Simulation summary

We ran r2SCAN meta-GGA on VMn3 (Immm, no. 71) and found that its theoretical band gap is 0.00 eV.
When MnRhVO6 (P-31c, no. 163) is calculated with HSE06 hybrid DFT, the theoretical band gap is 1.70 eV.
We ran DFT (PBEsol) on SrZnF4 (Cmcm, no. 63) and found that its theoretical band gap is 4.11 eV.
When GaScO3 (R3c, no. 161) is calculated with SOGGA, the theoretical band gap is 3.91 eV.
We ran HSE06 hybrid DFT on YCuMnTe3 (Cmcm, no. 63) and found that its theoretical band gap is 0.78 eV.
We ran HSE06 hybrid DFT on CaGaAlS4 (Cmcm, no. 63) and found that its theoretical band gap is 2.80 eV.
We ran DFT (PBEsol) on the (010) surface plane of K2Li2ThS4 (C2/m, no. 12) (6.2 Å thick film) and found that its theoretical band gap is 1.37 eV.
We ran HSE06 hybrid DFT on CaAu3B (P4mm, no. 99) and found that its theoretical band gap is 0.00 eV.
We ran r2SCAN meta-GGA on CaNiAg4 (P-6m2) and found that its theoretical band gap is 0.00 eV.
We ran r2SCAN+U on V5O6 (R-3) and found that its theoretical band gap is 0.19 eV.
We ran HSE06 hybrid DFT on Cu2CdSiTe2S2 (Fmm2, no. 42) and found that its theoretical band gap is 1.19 eV.
We ran HSE06 hybrid DFT on HfVF6 (Fm-3m, no. 225) and found that its theoretical band gap is 3.80 eV.
When germanium(IV) chloride (C2/c, no. 15) is calculated with r2SCAN+D3(BJ), the theoretical band gap is 4.64 eV.
When Li2Ti2CoRhSn2 (P-4m2) is calculated with HSE06 hybrid DFT, the theoretical band gap is 1.26 eV.
We ran HSE06 hybrid DFT on Ba3CaCr4(PO4)8 (C2, no. 5) and found that its theoretical band gap is 1.90 eV.
We ran HSE06 hybrid DFT on Zn2InOF5 (P21) and found that its theoretical band gap is 3.36 eV.
When Zn16PSe15 (Cm, no. 8) is calculated with r2SCANh, the theoretical band gap is 0.00 eV.
When BaCd2SbAs (P3m1, no. 156) is calculated with HSE06 hybrid DFT, the theoretical band gap is 0.27 eV.
We ran r2SCAN meta-GGA on HfRuSi (P-62m, no. 189) and found that its theoretical band gap is 0.00 eV.
When the (010) surface plane of Na5Cl4Br (C2/m, no. 12) (6.0 Å thick film) is calculated with DFT (PBEsol), the theoretical band gap is 3.88 eV.
We ran HSE06 hybrid DFT on Na2YVF8 (Cmmm, no. 65) and found that its theoretical band gap is 3.67 eV.
We ran DFT (PBEsol) on orthorhombic cesium lead tribromide (Pnma, no. 62) (-0.8% uniaxial strain parallel to [001]) and found that its theoretical band gap is 2.74 eV.
When Sc4Ir5Al (P4/mmm, no. 123) is calculated with r2SCAN meta-GGA, the theoretical band gap is 0.00 eV.
When La4SbAs2P (P2/m, no. 10) is calculated with HSE06 hybrid DFT, the theoretical band gap is 0.00 eV.
When Bi2InO4F (C2/m, no. 12) (ε_biax = +1.6% in the (001) plane) is calculated with DFT-LDA, the theoretical band gap is 2.18 eV.
We ran HSE06 hybrid DFT on tin sesquiselenide (R-3c, no. 167) and found that its theoretical band gap is 0.00 eV.
When Ca2InGaTe5 (Cmc2_1, no. 36) is calculated with HSE06 hybrid DFT, the theoretical band gap is 1.06 eV.
When SrMgAg4Sn2 (R-3m, no. 166) is calculated with HSE06 hybrid DFT, the theoretical band gap is 0.00 eV.
We ran HSE06 hybrid DFT on EuIrTlH6 (F-43m) and found that its theoretical band gap is 2.08 eV.
We ran sX-LDA on PtPdSi (P4/nmm, no. 129) and found that its theoretical band gap is 0.00 eV.
When Ge2Te3 (C2, no. 5) is calculated with HSE06 hybrid DFT, the theoretical band gap is 1.34 eV.
We ran r2SCAN+D3(BJ) on CdI2-type silicon disulfide (P-3m1, no. 164) (+1.5% uniaxial strain parallel to [11-20]) and found that its theoretical band gap is 1.56 eV.